- Ni1 S6 Ta3 in P6$_3$22, #182: HSE06 theoretical E$_{gap}$ 0.00 eV; vs measured: band gap 0 eV (metallic, no gap)
- Cu2Ga2Se3S in C2, N on S's site, in the growth that favours it most: r²SCAN with HSE06 band edges defect formation energy E^f for a mid-gap Fermi level 1.70 eV
- Be1 S2 Zn1 in Pna2$_1$, #33, holes: r²SCAN+SOC maximum power factor divided by relaxation time at room temperature with a Seebeck coefficient magnitude of at least 100 μV/K 8.4 ×10¹⁰ W/(m K² s)
- Ag1 In5 Se4 Te4 in P-42m, #111: r²SCAN+rVV10 and r²SCAN maximum TSM electromechanical coupling k² 1.5 %, largest effective transverse piezoelectric coefficient of a clamped film 0.18 C/m2, (e$_{31}$,f²/ε)_max 0.3 GPa
- crystalline Nb$_3$Os–a-ZrO$_2$ interface: r²SCAN with HSE06 band edges (remark: a learned potential made the glass; doubtful) hole Schottky barrier 4.019 eV
- Ca2 Fe7 O11 in C2/m, #12, (001) face, half a plane of O termination above Fe and O: r²SCAN mean in-plane tensile surface stress 1.0 N/m
- Hf1 Ni1 Pt1 Sc1 in F-43m, #216: r²SCAN reflectivity at 450 nm 34 %, reflectivity at 550 nm 39 %, reflectivity at 633 nm 41 %, reflectivity at 650 nm 42 %
- CsSn2VBr8 in P-1: r²SCAN+U+rVV10 V/N 33.3 A^3/atom
- Sn2Si5C in Cmm2: PET-OMat-S (machine-learned potential) lowest q = 0 optical phonon frequency ν$_{opt}$ (minus sign if imaginary) 72.95 cm^-1
- NbPt2Zn in P4/mmm: r²SCAN bare Drude plasma energy 5.70 eV, lowest bulk plasmon energy 12.53 eV, negative of the ratio of the real to the imaginary part of the permittivity at 633 nm 0.04, solar absorptance at zero transmittance 39 %, daylight transmittance of a 10 nm film 19 %, hyperbolic window width 0.00 eV
- F3 K1 Pd1 in Pm-3m, #221: r²SCAN bulk modulus K 76 GPa
- F5 Nb1 O2 in Imm2, #44: HSE06 theoretical E$_{gap}$ 4.30 eV